DFT results

## InGa4P2As3 (space group Imm2), -2% uniaxial strain along [010]
PET-OMat-S (machine-learned potential) results
V/N: 23.3 Å3/atom